DFT results

| crystal | space group | method | unscreened intraband plasma energy [eV] | lowest unscreened intraband plasma energy over electric-field directions [eV] | solar absorptance of an opaque sample [%] | daylight transmission at 10 nm thickness [%] | spectral width of the hyperbolic regime [eV] | mean imaginary part of the interband dielectric function from 800 to 2500 nm |
|---|---|---|---|---|---|---|---|---|
| Nb4Ru5Ir | P-1 | r²SCAN | 4.09 | 3.52 | 37 | 10 | 0.00 | 48 |